Simulation summary

Compound	Symmetry	Functional	Calculated band gap with SOC [eV]
Bi2SiO5	Cmc21	HSE06	3.68
Mg3Au4Zn	P4/mmm	r2SCAN	0.00
Hf2ZrNbN4	P2/m	r2SCAN	0.00
Li2Ac3Tl4	C2/m	r2SCAN	0.00
Ta4Co2C	Fd-3m	r2SCAN	0.00
NiPt5Se12	C2/m	r2SCAN+rVV10	0.00
SrIrIn	Pnma	r2SCAN	0.00
Mn5SnCl12	C2/m	HSE06	4.03
Ca4ScTa3N8	R-3m	HSE06	0.00
PtCu2Zn	I-4m2	r2SCAN	0.00
La2Pt3P	Fmmm	r2SCAN	0.00
Pd4Ag3Bi	I4/mmm	HSE06	0.00
Ba2SnBiAs	P21/m	HSE06	0.00